DFT results

Q: What does DFT (r2SCAN) give for ZrNiPtZn (I-4m2)?
A: The volume of the unit cell (Z = 2) is 121.3 Å³ and the volume per atom is 15.16 Å³.

Task: estimate the PET-MAD-S 1.6 (machine-learned potential) result for VSiC2 (No. 186).
Answer: volume of the unit cell 87.51 Å³ and number of atoms in the cell 8

Q: What does HSE06+D3 give for (CH3NH3)2ZnCl4 (Cmce)?
A: The unit cell volume (Z = 4) is 962.6 Å³.

Task: estimate the DFT (r2SCAN) result for Nb6Ga4H (Pm).
Answer: cell volume V (11 atoms) 169.0 Å³

Q: What does DFT (r2SCAN) give for B2PSb (No. 156)?
A: The unit cell volume is 59.24 Å³ and the number of atoms in the cell is 4.

Q: What does DFT (PBEsol) give for CeZrNi4 (No. 216)?
A: The conventional cell volume (24 atoms) is 339.8 Å³ and the volume per atom is 14.16 Å³.

Task: estimate the DFT (PBEsol) result for ZrTi2B6 (No. 166).
Answer: unit cell volume (hexagonal axes, Z = 3) 243.0 Å³

Task: estimate the DFT (LDA) result for CdHgZn4Se6 (No. 156).
Answer: conventional cell volume (12 atoms) 290.9 Å³

Task: estimate the DFT (PBEsol) result for MgGePAs (No. 160).
Answer: unit-cell volume (hexagonal axes, Z = 3) 283.6 Å³

Q: What does sX-LDA give for LiVRhTl (No. 216)?
A: The conventional cell volume is 233.9 Å³ and the number of formula units Z is 4.

Q: What does DFT (PBEsol) give for CaCuSb (No. 129)?
A: The conventional cell volume is 132.7 Å³ and the number of formula units Z is 2.

Task: estimate the DFT (PBEsol) result for Pd5CuSn2 (No. 25).
Answer: unit cell volume 123.0 Å³, number of atoms in the cell 8 and volume per atom 15.38 Å³

Task: estimate the DFT (r2SCAN) result for SrZnP (No. 12).
Answer: conventional cell volume 283.8 Å³ and number of atoms in the cell 12

Task: estimate the HISS result for Zr3PtNiAgAl3 (No. 174).
Answer: conventional cell volume (Z = 1) 155.9 Å³

Q: What does r2SCAN+rVV10 give for Na2MnCl4 (No. 55)?
A: The unit cell volume (14 atoms) is 307.3 Å³.

Q: What does SevenNet-l3i5 (machine-learned potential) give for LaZn2 (Imma)?
A: The unit cell volume (Z = 4) is 273.0 Å³ and the volume per atom is 22.75 Å³.